When GeTiO$_4$ (P6$_3$, hexagonal) is calculated with SevenNet-0 (machine-learned potential), the cell volume (12 atoms) is 262.9 Å³.

When CsNb$_3$SnSb$_2$ (P-3m1, trigonal) is calculated with r²SCAN+rVV10, the cell volume is 379.4 Å³, the number of formula units Z is 2 and the volume per atom is 27.10 Å³.

We ran PET-OMat-S (machine-learned potential) on NaBiSe$_2$ (R-3m, rhombohedral) and found that its cell volume (hexagonal axes, Z = 3) is 331.1 Å³.

When Ag5SbS4 (C2/m) is calculated with SOGGA, the cell volume is 377.3 Å³ and the number of formula units Z is 2.

When Ba2Mg4Ni2ZnCd (P4mm) is calculated with HSEsol, the cell volume is 479.3 Å³ and the number of formula units Z is 2.

When Li$_6$In$_5$Al (P3m1, trigonal) is calculated with PET-MAD-S 1.6 (machine-learned potential), the cell volume (Z = 1) is 230.9 Å³ and the volume per atom is 19.24 Å³.

When Sr$_2$CdO$_3$ (Immm, orthorhombic) is calculated with HSE06, the cell volume is 188.9 Å³, the number of atoms in the cell is 12 and the volume per atom is 15.74 Å³.

When MgZnGeSe$_4$ (I-4, tetragonal) is calculated with PBEsol+D3(BJ), the cell volume is 324.8 Å³ and the number of formula units Z is 2.

When cubic perovskite RbMgF3 (Pm-3m) is calculated with PBE+D3(BJ), the cell volume is 68.90 Å³ and the number of formula units Z is 1.

When PaSc$_3$ (P-6m2, hexagonal) is calculated with r2SCAN, the cell volume is 97.72 Å³ and the number of formula units Z is 1.

When BaCaSiO4 (P3) is calculated with r2SCAN, the cell volume is 203.8 Å³ and the number of formula units Z is 2.

We ran PET-OMat-S (machine-learned potential) on CoTaN$_2$ (P-6m2, hexagonal) and found that its cell volume (Z = 1) is 40.98 Å³.

When KGeI3 (R3m) is calculated with LDA, the cell volume (hexagonal axes) is 594.2 Å³, the number of formula units Z is 3 and the volume per atom is 39.61 Å³.

When Ni$_7$PtSi$_8$ (P-1, triclinic) is calculated with PBEsol, the cell volume is 391.4 Å³ and the number of formula units Z is 2.

We ran r2SCAN on Zr$_2$CoP (P2$_1$/m, monoclinic) and found that its cell volume is 133.5 Å³ and its number of formula units Z is 2.

When chalcopyrite CuInS2 (I-42d) is calculated with PET-OMAD-S (machine-learned potential), the cell volume is 332.3 Å³, the number of formula units Z is 4 and the volume per atom is 20.77 Å³.

When HfF$_4$ (P4/nbm, tetragonal) is calculated with r²SCAN+rVV10, the cell volume (10 atoms) is 119.7 Å³ and the volume per atom is 11.97 Å³.

When Hf2InB2 (Cmmm) is calculated with PET-MAD-S 1.6 (machine-learned potential) (remark: doubtful: it relaxed to a cell whose proportions differ from the given one's by over 8%), the cell volume (Z = 2) is 152.0 Å³.

We ran r2SCAN on YSc3O6 (Ia-3) and found that its cell volume is 1009 Å³ and its number of formula units Z is 8.

We ran r2SCAN on Nb3Ru (Cmcm) and found that its cell volume (Z = 4) is 267.7 Å³ and its volume per atom is 16.73 Å³.

When Ni$_2$NbSb (P6$_3$/mmc, hexagonal) is calculated with r2SCAN, the cell volume is 119.2 Å³ and the number of formula units Z is 2.

We ran PW91 on SiSn (Pmma, orthorhombic) and found that its cell volume (4 atoms) is 110.2 Å³.

When In$_5$AlAsP$_3$Sb$_2$ (Pm, monoclinic) is calculated with PET-OMAD-S (machine-learned potential), the cell volume is 334.0 Å³ and the number of atoms in the cell is 12.

We ran PBE+D3(BJ) on W$_2$Ta$_2$SSe$_7$ (P3m1, trigonal) and found that its cell volume is 243.6 Å³ and its number of atoms in the cell is 12.

When Cu$_3$Mn(PO$_4$)$_4$ (Pm, monoclinic) is calculated with r²SCAN+U, the cell volume (24 atoms) is 301.9 Å³.

When YIn$_2$GaN$_4$ (Pm, monoclinic) is calculated with PET-OMAD-S (machine-learned potential), the cell volume is 119.2 Å³ and the number of atoms in the cell is 8.

When Ga2SiTe5 (P42/m) is calculated with r²SCAN+rVV10, the cell volume is 1019 Å³ and the number of atoms in the cell is 32.

When Ca$_2$Rh$_5$AlB$_2$ (P4/mbm, tetragonal) is calculated with r2SCAN, the cell volume is 275.8 Å³ and the number of formula units Z is 2.

When Ba$_2$Nb$_2$O$_7$ (Cmc2$_1$, orthorhombic) is calculated with PBEsol, the cell volume is 639.2 Å³ and the number of formula units Z is 4.

When Ga$_2$Al$_2$NAs$_3$ (Cm, monoclinic) is calculated with HSE06, the cell volume (16 atoms) is 306.1 Å³ and the volume per atom is 19.13 Å³.

When TiNiIn (P6$_3$/mmc, hexagonal) is calculated with r2SCAN, the cell volume is 93.73 Å³, the number of atoms in the cell is 6 and the volume per atom is 15.62 Å³.

When LaTbNi$_2$Si$_4$ (Amm2, orthorhombic) is calculated with r2SCAN, the cell volume (16 atoms) is 278.4 Å³.